DFT results

r2SCAN predicts that Cs₂Li₃GaO₄ (Ibam) (absolute temperature 300 K) has a κL along a in a single 100 nm grain of 4.2 W/m-K, a lattice contribution to the thermal conductivity along b within one grain of size 100 nm of 3.6 W/m-K and a κL along c in a single 100 nm grain of 0.76 W/m-K.